DFT results

Sr2AuSb in Fm-3m; DFT-PBEsol; bulk elastic modulus: 43 GPa